Computed values

* trigonal Pb2GeSn (P3m1): DFT-LDA unit cell volume 272.4 Å³, number of formula units Z 2
* tetragonal Hf2Re2SiH5 (P4/nmm): r2SCAN meta-GGA unit cell volume (20 atoms) 190.4 Å³
* tetragonal intermetallic MgMoIr2 (P4/mmm): GGA-PBEsol unit cell volume (4 atoms) 59.00 Å³, volume per atom 14.75 Å³
* CdCO3 (Pnma): GGA-PBEsol unit cell volume (20 atoms) 216.1 Å³